| crystal | symmetry | functional | remark | volume of the unit cell (Z = 3) [Å³] |
|---|---|---|---|---|
| Mg2Tl | P-62m | CHGNet 0.3.0 (machine-learned potential) | doubtful: it relaxed to a cell whose proportions differ from the given one's by over 8% | 213.8 |